Computed values

Within r²SCAN, ZrCo2P2 (I4/mmm, No. 139) is found to have an elastic constant C11 of 366 GPa, an elastic constant C12 of 96.3 GPa, an elastic constant C13 of 143 GPa, an elastic constant C33 of 354 GPa, an elastic constant C44 of 115 GPa and an elastic constant C66 of 123 GPa.
Within r²SCAN, a (10-10)-oriented surface of Gd3MnAlS7 (P63, No. 173) (terminated by half a layer of Mn, with 2 S beneath) is found to have a magnetization integrated within the sphere around each topmost Mn atom of 3.94 μB and a magnetization integrated within the sphere around each topmost Gd atom of 6.94 μB.
Within HSE, Ir4Ni (R-3m) (-3% biaxial strain in the (0001) plane, other dimensions held) is found to have a calculated E_gap of 0.00 eV.
LaNb2Fe9 (R-3m, No. 166) was studied in r²SCAN, where its atomic volume equals 14.4 A^3/atom.
Ti6TeSe (Pm-3) was studied in MS2 (remark: doubtful: it includes the strain energy of another functional's geometry), where its ΔEf equals -0.38 eV per atom.
Within HSE, KBe4Sb3 (P4/mmm, No. 123) is found to have a lowest optical phonon frequency at Γ (imaginary shown as negative) of -102.7 1/cm.
BaSrAuN (Cmcm, No. 63) was studied in r²SCAN with spin–orbit coupling (remark: The undoped crystal's own electrons and holes change the coefficient by 10 μV/K or more up to 10¹⁹ per cm³ at 300 K, up to 10²⁰ at 600 K and up to 10²¹ at 900 K, and the second set's often at heavier doping and lower temperature too. Those values, of which some even have their sign reversed, hang on the gap, and on giving electrons and holes the same relaxation time. r2SCAN usually makes a gap too narrow), where its intrinsic electrical conductivity in the c direction divided by the relaxation time at 300 K equals 0.090 ×10¹⁸ per Ω m s, its intrinsic electrical conductivity in the c direction divided by the relaxation time at 600 K equals 1.3 ×10¹⁸ per Ω m s and its intrinsic electrical conductivity in the c direction divided by the relaxation time at 900 K equals 3.9 ×10¹⁸ per Ω m s.
a trigonal BaSb2O6(10-12)/orthorhombic Ge2ON2(110) junction was studied in r²SCAN+rVV10 with HSE06 band edges, where its valence band offset Ev(BaSb2O6) − Ev(Ge2ON2) equals -0.45 eV and its conduction band offset Ec(BaSb2O6) − Ec(Ge2ON2) equals -0.04 eV.
Within r²SCAN+rVV10, KNaAl2Br8 (R-3) is found to have a shortest Al–Br bond length of 2.30 Å, a shortest Na–Br bond length of 2.96 Å and a shortest K–Br bond length of 3.71 Å.
MnNi2Pt3 (Cmmm, No. 65) was studied in r²SCAN, where its ΔEf equals -0.33 eV per atom.
Within r²SCAN+rVV10, VW2Se4S2 (P3m1) is found to have a current spin polarization of 57 %.
Within r²SCAN with spin–orbit coupling, ZnVAsO6 (P-31c, No. 163) is found to have a S (undoped, 900 K) of -320 uV/K.
Within r²SCAN, Pt2Ag3Au4 (C2/m) is found to have a B0 of 155 GPa.
Ba2NiC2 (P-3m1) was studied in r²SCAN, where its B0 equals 57 GPa.
Within r²SCAN, Hf3Zn3C (Fd-3m) is found to have an unscreened free-carrier plasma energy ħω_p of 1.93 eV, a lowest plasmon excitation energy of 16.06 eV, a plasmonic FOM (−Re ε/Im ε) at 633 nm of 0.02, a solar absorptivity of the opaque material of 46 %, a visible light transmittance of a 10 nm film of 26 % and an interband ε2 averaged over 800–2500 nm of 38.
Within r²SCAN, FrAg2CuSe2 (C2/m, No. 12) is found to have a B0 of 15 GPa.